DFT results

beta-Ga₂O₃, defect pair of a N-on-O substitution and a missing Ga atom by PBE0 (remark: N_O–v_Ga(+1) can rearrange into a lower defect; N_O–v_Ga can rearrange into a lower defect) => transition level above valence band (+3/+1) 2.51 eV, transition level above valence band (+1/-3) 3.39 eV
HfO2 (Pca21), Y on Hf's site next to Y on Hf's site by HSE06 (remark: the host may rearrange around Y_Hf–Y_Hf(+2); the host may rearrange around Y_Hf–Y_Hf(+1)) => transition level above valence band (+2/+1) 0.44 eV, transition level below conduction band (+2/+1) 5.64 eV
Ba1 Ge1 O3 (P2₁2₁2₁, #19), interstitial O by DD-RSH-CAM => transition level above valence band (+2/+1) 1.21 eV, transition level below conduction band (+2/+1) 6.42 eV, transition level above valence band (+1/0) 2.75 eV, transition level below conduction band (+1/0) 4.87 eV, transition level above valence band (0/-1) 4.68 eV, transition level below conduction band (0/-1) 2.95 eV
Ag2 Al2 S1 Te3 (C2, #5), missing S atom by DD-RSH-CAM => transition level above valence band (+2/0) 0.48 eV, transition level below conduction band (+2/0) 2.05 eV, transition level above valence band (0/-1) 1.79 eV, transition level below conduction band (0/-1) 0.74 eV, transition level above valence band (-1/-2) 2.20 eV, transition level below conduction band (-1/-2) 0.34 eV
Ba2Cu2Cd2S5 (C2/m), Ba vacancy by r²SCAN with HSE06 band edges (remark: further charges may be stable) => transition level above valence band (-1/-2) 0.67 eV, transition level below conduction band (-1/-2) 1.52 eV
enargite (Cu₃AsS₄), Mo-on-As substitution by DD-RSH-CAM => transition level above valence band (+1/0) 0.93 eV, transition level below conduction band (+1/0) 0.20 eV
amorphous La₄₀O₆₀, Ru-on-La substitution, arithmetic mean over sites by HSE06 (remark: this method failed its lab check; a learned potential made the glass) => transition level above valence band (+3/+2) 0.62 eV, transition level below conduction band (+3/+2) 4.16 eV, transition level above valence band (+2/+1) 2.03 eV, transition level below conduction band (+2/+1) 2.75 eV, transition level above valence band (+1/0) 2.38 eV, transition level below conduction band (+1/0) 2.40 eV
MgHg2S3 (Imm2), interstitial H by HSE06 => transition level above valence band (+1/0) 1.53 eV, transition level below conduction band (+1/0) 0.01 eV
CdZnTe2 (P-4m2), Cd vacancy by r²SCAN+rVV10 with HSE06 band edges => transition level above valence band (-1/-2) 0.58 eV, transition level below conduction band (-1/-2) 1.24 eV
Ba3 Mg1 Nb2 O9 (P-3m1, #164), Mg antisite on the Ba site, crystallographic site 2d, x/a = 1/3, y/b = 2/3, z/c = 0.33 by r²SCAN with HSE06 band edges (remark: further charges may be stable) => transition level above valence band (+2/0) 0.88 eV, transition level below conduction band (+2/0) 3.40 eV
Bi1 La1 O4 (C2/c, #15), F-on-O substitution, 8f site at (0.16, 0.29, 0.66) by r²SCAN with HSE06 band edges (remark: further charges may be stable) => transition level above valence band (+1/-1) 1.98 eV, transition level below conduction band (+1/-1) 0.48 eV
La2O2Se (P-3m1), Se vacancy by r²SCAN with HSE06 band edges => transition level above valence band (+2/+1) 1.77 eV, transition level below conduction band (+2/+1) 1.61 eV, transition level above valence band (+1/0) 2.83 eV, transition level below conduction band (+1/0) 0.56 eV
Ga2 O8 Si2 Sr1 (P2₁/c, #14), Li-on-Sr substitution by r²SCAN with HSE06 band edges (remark: further charges may be stable) => transition level above valence band (0/-1) 1.74 eV, transition level below conduction band (0/-1) 4.23 eV
zinc-blende BeSe (F-43m, #216), F-on-Se substitution by HSE06 => transition level above valence band (+1/0) 2.82 eV, transition level below conduction band (+1/0) 0.67 eV, transition level above valence band (0/-1) 2.98 eV, transition level below conduction band (0/-1) 0.51 eV
Na2PtH6 (Fm-3m), interstitial Pt by DD-RSH-CAM => transition level above valence band (+3/+2) 1.48 eV, transition level below conduction band (+3/+2) 4.58 eV, transition level above valence band (+2/+1) 2.96 eV, transition level below conduction band (+2/+1) 3.10 eV, transition level above valence band (+1/0) 3.75 eV, transition level below conduction band (+1/0) 2.31 eV
F1 Mg1 Sb1 Sr1 (P4/nmm, #129), missing Mg atom by HSE06 (remark: further charges may be stable) => transition level above valence band (+2/0) 0.20 eV, transition level below conduction band (+2/0) 1.48 eV, transition level above valence band (0/-2) 0.41 eV, transition level below conduction band (0/-2) 1.27 eV
Ge4 Lu6 O17 (P2/c, #13), missing O atom, 2e site (0, 0.53, 0.25) by r²SCAN with HSE06 band edges (remark: further charges may be stable) => transition level above valence band (+2/0) 2.04 eV, transition level below conduction band (+2/0) 3.34 eV
β-PbO (Pbcm, #57), Pm-on-Pb substitution by r²SCAN+rVV10 with HSE06 band edges (remark: 4f levels left out) => transition level above valence band (+1/0) 2.95 eV, transition level below conduction band (+1/0) 0.00 eV
zinc-blende AlP (F-43m, #216), Ti-on-Al substitution by r²SCAN with HSE06 band edges => transition level above valence band (+1/0) 1.34 eV, transition level below conduction band (+1/0) 0.95 eV, transition level above valence band (0/-1) 2.21 eV, transition level below conduction band (0/-1) 0.08 eV
Fr2 O12 W3 Zr1 (C2, #5), missing Zr atom by HSE06 => transition level above valence band (+4/+3) 1.59 eV, transition level below conduction band (+4/+3) 2.80 eV, transition level above valence band (+3/+1) 1.96 eV, transition level below conduction band (+3/+1) 2.43 eV, transition level above valence band (+1/0) 1.98 eV, transition level below conduction band (+1/0) 2.40 eV
monazite-type BiPO₄, S-on-O substitution, 4e site (0.18, 0.51, 0.24) by HSE06 (remark: further charges may be stable) => transition level above valence band (+4/+2) 1.47 eV, transition level below conduction band (+4/+2) 3.85 eV, transition level above valence band (+2/0) 1.67 eV, transition level below conduction band (+2/0) 3.66 eV, transition level above valence band (0/-4) 4.94 eV, transition level below conduction band (0/-4) 0.39 eV
γ-B, interstitial B by HSE06 (remark: further charges may be stable) => transition level above valence band (+3/+1) 0.38 eV, transition level below conduction band (+3/+1) 1.84 eV, transition level above valence band (+1/0) 2.17 eV, transition level below conduction band (+1/0) 0.04 eV
Ge1 Mg1 O6 Te1 (P-31c, #163), Al-on-Ge substitution by r²SCAN with HSE06 band edges (remark: further charges may be stable) => transition level above valence band (0/-1) 1.68 eV, transition level below conduction band (0/-1) 3.05 eV
Cs1 Pr1 S2 (R-3m, #166), Cs antisite on the Pr site by HSE06 (remark: further charges may be stable; 4f levels left out) => transition level above valence band (-1/-2) 0.71 eV, transition level below conduction band (-1/-2) 2.30 eV